Simulation summary

YPd2Pt (P4/mmm) by r2SCAN meta-GGA → shear modulus 62.8 GPa, Young's modulus E 166 GPa, Poisson's ratio σ 0.32, density 12 g/cm^3, hydrostatic bulk modulus 152 GPa, elastic anisotropy index Aᵁ 0.50
Co2Te (Cmcm) by r2SCAN+rVV10 → shear modulus 29.2 GPa, Young's modulus E 70.4 GPa, Poisson's ratio σ 0.20, density 7.58 g/cm^3, hydrostatic bulk modulus 36.8 GPa, elastic anisotropy index Aᵁ 1.4
lead hafnium titanium oxide (Pb5HfTi4O15) (Cm) by r2SCAN+U → shear modulus 46 GPa, Young's modulus E 117 GPa
lanthanum iron carbide (La3FeC4) (C2/m) by r2SCAN meta-GGA → shear modulus 34.5 GPa, Young's modulus E 91.6 GPa, Poisson's ratio σ 0.33, density 6.25 g/cm^3, hydrostatic bulk modulus 86.3 GPa, elastic anisotropy index Aᵁ 3.5
AuScSnS3 (Cmcm) by r2SCAN meta-GGA → shear modulus 28.2 GPa, Young's modulus E 72.3 GPa, Poisson's ratio σ 0.28, density 5.64 g/cm^3, hydrostatic bulk modulus 50.4 GPa, elastic anisotropy index Aᵁ 1.2
hafnium molybdenum carbide (Hf3MoC4) (R-3m) by r2SCAN meta-GGA → shear modulus 202 GPa, Young's modulus E 485 GPa, Poisson's ratio σ 0.20, density 11.9 g/cm^3, hydrostatic bulk modulus 271 GPa, elastic anisotropy index Aᵁ 0.04
Ca3YTe4 (Cmmm) by r2SCAN+rVV10 → shear modulus 29.9 GPa, Young's modulus E 74.2 GPa, Poisson's ratio σ 0.24, density 4.84 g/cm^3, hydrostatic bulk modulus 47.6 GPa, elastic anisotropy index Aᵁ 1.1
Ti4Ta2C5 (C2/m) by r2SCAN meta-GGA → shear modulus 170 GPa, Young's modulus E 410 GPa, Poisson's ratio σ 0.20, density 8.09 g/cm^3, hydrostatic bulk modulus 230 GPa, elastic anisotropy index Aᵁ 0.08
Ca2(Se2O5)(SeO3) (P-1) by r2SCAN meta-GGA → shear modulus 23.4 GPa, Young's modulus E 58.6 GPa, Poisson's ratio σ 0.25, density 3.78 g/cm^3, hydrostatic bulk modulus 36.3 GPa, elastic anisotropy index Aᵁ 1.1
YGa2 (P6/mmm) by r2SCAN+rVV10 → shear modulus 66 GPa, Young's modulus E 156 GPa
lanthanum iron germanide (LaFeGe3) (I4mm) by r2SCAN meta-GGA → shear modulus 51.6 GPa, Young's modulus E 129 GPa, Poisson's ratio σ 0.25, density 7.13 g/cm^3, hydrostatic bulk modulus 84.8 GPa, elastic anisotropy index Aᵁ 0.08
C26H8F2N4S4 (P-1) by r2SCAN+rVV10 → shear modulus 9.8 GPa, Young's modulus E 24.4 GPa, Poisson's ratio σ 0.24, density 1.76 g/cm^3, hydrostatic bulk modulus 14.8 GPa, elastic anisotropy index Aᵁ 2.2
GdAg24InRh6F48 (P-1) by r2SCAN meta-GGA → shear modulus 10 GPa, Young's modulus E 27 GPa
Zr-Fe-Al-Sn compound Zr3FeAl3Sn2 (P-62m) by r2SCAN meta-GGA → shear modulus 61.9 GPa, Young's modulus E 156 GPa, Poisson's ratio σ 0.26, density 6.28 g/cm^3, hydrostatic bulk modulus 108 GPa, elastic anisotropy index Aᵁ 0.45
scandium zirconium nitride (ScZr2N3) (P-3m1) by r2SCAN meta-GGA → shear modulus 169 GPa, Young's modulus E 412 GPa, Poisson's ratio σ 0.22, density 6.30 g/cm^3, hydrostatic bulk modulus 246 GPa, elastic anisotropy index Aᵁ 0.06
selenium tetrafluoride (SeF4) (P212121) by r2SCAN+rVV10 → shear modulus 4 GPa, Young's modulus E 11 GPa